{"formula": "amorphous As0.4Te0.6", "xc": "r2SCAN+rVV10", "remark": "a learned potential made the glass", "S_vib at T = 300 K [k_B per atom]": 5.65, "zero-point vibrational energy [meV/atom]": 20.6}
{"formula": "amorphous La0.39Si0.36Al0.25O1.68", "xc": "r2SCAN+rVV10", "remark": "a learned potential made the glass", "S_vib at T = 300 K [k_B per atom]": 2.24, "zero-point vibrational energy [meV/atom]": 81.3}
{"formula": "amorphous As21Ge38Se41", "xc": "r2SCAN+rVV10", "remark": "a learned potential made the glass", "S_vib at T = 300 K [k_B per atom]": 4.67, "zero-point vibrational energy [meV/atom]": 27.9}
{"formula": "amorphous La0.4Al0.38Ge0.22O1.61", "xc": "r2SCAN+rVV10", "remark": "a learned potential made the glass", "S_vib at T = 300 K [k_B per atom]": 2.39, "zero-point vibrational energy [meV/atom]": 72.1}
{"formula": "amorphous In0.74Hf0.21Sn0.05O1.63", "xc": "r2SCAN+rVV10", "remark": "a learned potential made the glass", "S_vib at T = 300 K [k_B per atom]": 2.67, "zero-point vibrational energy [meV/atom]": 61.6}
{"formula": "amorphous Fe58B26Ta16", "xc": "DFT-r2SCAN", "remark": "a learned potential made the glass", "S_vib at T = 300 K [k_B per atom]": 3.04, "zero-point vibrational energy [meV/atom]": 51.0}
{"formula": "amorphous Ge28Sb5Se43Te24", "xc": "r2SCAN+rVV10", "remark": "a learned potential made the glass", "S_vib at T = 300 K [k_B per atom]": 5.17, "zero-point vibrational energy [meV/atom]": 24.9}
{"formula": "amorphous Hf0.53Ti0.19Ta0.18Zr0.1O2.09", "xc": "r2SCAN+rVV10", "remark": "a learned potential made the glass", "S_vib at T = 300 K [k_B per atom]": 2.36, "zero-point vibrational energy [meV/atom]": 70.2}
{"formula": "amorphous Zr50La38Si12 oxide", "xc": "r2SCAN+rVV10", "remark": "a learned potential made the glass", "S_vib at T = 300 K [k_B per atom]": 2.51, "zero-point vibrational energy [meV/atom]": 65.8}
{"formula": "amorphous As46Te54", "xc": "r2SCAN+rVV10", "remark": "a learned potential made the glass", "S_vib at T = 300 K [k_B per atom]": 5.57, "zero-point vibrational energy [meV/atom]": 21.3}
{"formula": "amorphous Ge42Sb24Se23Te11", "xc": "r2SCAN+rVV10", "remark": "a learned potential made the glass", "S_vib at T = 300 K [k_B per atom]": 5.04, "zero-point vibrational energy [meV/atom]": 24.5}
{"formula": "amorphous Ge31Sb7Se30Te32", "xc": "r2SCAN+rVV10", "remark": "a learned potential made the glass", "S_vib at T = 300 K [k_B per atom]": 5.28, "zero-point vibrational energy [meV/atom]": 23.5}
{"formula": "amorphous Ta0.54Si0.18Hf0.17Al0.11O2.215", "xc": "r2SCAN+rVV10", "remark": "a learned potential made the glass", "S_vib at T = 300 K [k_B per atom]": 2.26, "zero-point vibrational energy [meV/atom]": 78.4}
{"formula": "amorphous B0.74H0.18N0.08 (mass density 2.446 g cm⁻³)", "xc": "r2SCAN+rVV10", "remark": "a learned potential made the glass; the glass is under strong stress", "S_vib at T = 300 K [k_B per atom]": 0.692, "zero-point vibrational energy [meV/atom]": 163}
{"formula": "amorphous Fe59Co21P20", "xc": "DFT-r2SCAN", "remark": "a learned potential made the glass", "S_vib at T = 300 K [k_B per atom]": 3.38, "zero-point vibrational energy [meV/atom]": 40.2}
{"formula": "amorphous Ge33Se51Te16", "xc": "r2SCAN+rVV10", "remark": "a learned potential made the glass", "S_vib at T = 300 K [k_B per atom]": 4.96, "zero-point vibrational energy [meV/atom]": 26.8}
{"formula": "amorphous Sb23As7Ge7Te63", "xc": "r2SCAN+rVV10", "remark": "a learned potential made the glass", "S_vib at T = 300 K [k_B per atom]": 5.94, "zero-point vibrational energy [meV/atom]": 18.0}
{"formula": "amorphous As50Ga17Se33", "xc": "r2SCAN+rVV10", "remark": "a learned potential made the glass", "S_vib at T = 300 K [k_B per atom]": 4.59, "zero-point vibrational energy [meV/atom]": 28.3}
{"formula": "amorphous Hf0.84Al0.16O1.92", "xc": "r2SCAN+rVV10", "remark": "a learned potential made the glass", "S_vib at T = 300 K [k_B per atom]": 2.30, "zero-point vibrational energy [meV/atom]": 71.1}
{"formula": "amorphous Hf0.54Si0.25Al0.21OxNy (N/(N+O) = 0.3)", "xc": "r2SCAN+rVV10", "remark": "a learned potential made the glass", "S_vib at T = 300 K [k_B per atom]": 2.04, "zero-point vibrational energy [meV/atom]": 82.2}
{"formula": "amorphous Si0.11C0.89 (mass density 3.146 g cm⁻³)", "xc": "r2SCAN+rVV10", "remark": "a learned potential made the glass", "S_vib at T = 300 K [k_B per atom]": 0.634, "zero-point vibrational energy [meV/atom]": 153}
{"formula": "amorphous As17Ge50Se24Te9", "xc": "r2SCAN+rVV10", "remark": "a learned potential made the glass", "S_vib at T = 300 K [k_B per atom]": 4.71, "zero-point vibrational energy [meV/atom]": 27.1}
{"formula": "amorphous Si0.36B0.58C0.06 (mass density 2.074 g cm⁻³)", "xc": "r2SCAN+rVV10", "remark": "a learned potential made the glass", "S_vib at T = 300 K [k_B per atom]": 1.56, "zero-point vibrational energy [meV/atom]": 92.6}
{"formula": "amorphous Hf0.82Al0.18OxNy (N/(N+O) = 0.14)", "xc": "r2SCAN+rVV10", "remark": "a learned potential made the glass", "S_vib at T = 300 K [k_B per atom]": 2.32, "zero-point vibrational energy [meV/atom]": 71.2}